Computed values

Compound	Space group	Theory	Remark	Absolute total-energy difference between ferromagnetic order and the most favorable alternative spin ordering in the random-phase approximation [meV per magnetic atom]
monoclinic barium copper manganese fluoride Ba2CuMn2F14	No. 15	derived from the RPA on the spins' coupling (on r2SCAN+U's orbitals)	too small to rank the orders	2.9